Computed values

1. monoclinic CsKTiSe<sub>3</sub> in C2/m, monoclinic: r2SCAN+rVV10 shifted to the HSE06 gap b-axis refractive index at 589 nm 2.28, refractive index n at 3° from [100] (λ = 589 nm) 2.40, refractive index at 589 nm approximately along c* 2.52